Crystal; Symmetry; Case; Functional; Mean electron mass [m_e]
InAlPAs; Pmm2; -1.5% biaxial strain in the (001) plane; DFT-PBEsol; 0.30
Al2AsSb; P-4m2; +1.5% biaxial strain in the (001) plane; DFT-PBEsol; 0.12
copper aluminium ditelluride; -; ultrathin sheet, uniaxial strain of +3% in the sheet plane, transverse to the shortest primitive vector; PW91; 0.20
boron thiophosphate; I-4; -; DFT-PBE; 2.71